Computed values

1. YPb2SbO6 (space group C2/m): LDA unit cell volume 281.4 Å³, number of atoms in the cell 20
2. Al4ZrHfO10 (space group Amm2): SevenNet-l3i5 (machine-learned potential) unit cell volume (32 atoms) 366.9 Å³, volume per atom 11.46 Å³
3. InV3O8 (space group P1): r²SCAN+U unit-cell volume (12 atoms) 148.8 Å³, volume per atom 12.40 Å³
4. graphite (C) (space group P63/mmc): GFN1-xTB (tight binding) unit-cell volume (4 atoms) 34.21 Å³
5. Ba2MgHg3Bi4 (space group P-4m2): r²SCAN+rVV10 unit cell volume (10 atoms) 321.3 Å³, volume per atom 32.13 Å³
6. NiAlGe (space group P4/nmm): r²SCAN unit cell volume 85.65 Å³, number of atoms in the cell 6
7. antiferrodistortive SrTiO3: rigid-ion Morse (force field) (remark: doubtful) volume of the unit cell 241.4 Å³, number of atoms in the cell 20
8. Cu3Sb (space group P63/mmc): MS1 volume of the unit cell 113.5 Å³, number of formula units Z 2
9. Gd2NiCu3 (space group Pmc21): GGA-PBE cell volume V 216.5 Å³, number of formula units Z 2
10. CsCl-type BaTe: WC cell volume V (2 atoms) 72.79 Å³, volume per atom 36.39 Å³
11. KBaNb2N4 (space group P21/m): r²SCAN unit-cell volume 270.6 Å³, number of atoms in the cell 16
12. La3YAu4 (space group P4/mmm): r²SCAN volume of the conventional unit cell 206.6 Å³, number of atoms in the cell 8
13. NaBeP (space group P4/nmm): PBEsol+D3(BJ) unit-cell volume 88.92 Å³, number of formula units Z 2
14. NbMo3CN3 (space group P3m1): r²SCAN cell volume 82.37 Å³, number of formula units Z 1
15. cubic perovskite BaGeO3: LDA unit-cell volume 58.13 Å³, number of atoms in the cell 5, volume per atom 11.63 Å³
16. Ce4WO10 (space group I4/m): r²SCAN+U volume of the conventional unit cell (Z = 2) 381.9 Å³, volume per atom 12.73 Å³
17. Sr3RuO6 (space group R-3): GGA-PBEsol conventional cell volume (hexagonal axes) 932.4 Å³, number of formula units Z 6
18. CoSe (space group P63/mmc): GGA-PBEsol cell volume V (4 atoms) 55.73 Å³, volume per atom 13.93 Å³
19. BBr3 (space group P63/m): vdW-DF-cx unit cell volume 219.3 Å³, number of formula units Z 2
20. MoCrAlC (space group P63mc): PET-OMat-S (machine-learned potential) unit-cell volume (Z = 2) 98.72 Å³
21. PtCu6Al (space group R-3m): SevenNet-l3i5 (machine-learned potential) conventional cell volume (hexagonal axes, 24 atoms) 302.9 Å³
22. RbAuS2O8 (space group P-1): mBEEF unit-cell volume 182.1 Å³, number of formula units Z 1
23. ZnC2N2S2 (space group C2/c): PET-OMAD-S (machine-learned potential) volume of the conventional unit cell 487.1 Å³, number of formula units Z 4
24. Ta2GaC MAX phase: GGA-PBE unit-cell volume (8 atoms) 115.2 Å³, volume per atom 14.40 Å³
25. Ga2B2N3As (space group R3m): r²SCAN+rVV10 unit cell volume (hexagonal axes, Z = 3) 256.9 Å³
26. In2Ga2TeSe5 (space group Cm): PET-OMat-S+D3(BJ) (machine-learned potential) cell volume (20 atoms) 532.3 Å³
27. Mg6CoMnO8 (space group P4/mmm): r²SCAN+U volume of the unit cell (Z = 1) 153.4 Å³
28. MoTiCSi (space group R3m): PET-MAD-S 1.6 (machine-learned potential) volume of the conventional unit cell (hexagonal axes, 12 atoms) 154.2 Å³
29. NiScGa2S5 (space group R3m): r²SCAN+rVV10 volume of the unit cell (hexagonal axes) 537.3 Å³, number of atoms in the cell 27
30. Pt2Se3Te (space group P-3m1): LDA unit cell volume 251.4 Å³, number of formula units Z 2
31. SnSSe (space group P21/m): rVV10 volume of the conventional unit cell 152.2 Å³, number of atoms in the cell 6
32. NbW2 (space group P-3m1): PET-MAD-S 1.6 (machine-learned potential) cell volume V (Z = 1) 49.87 Å³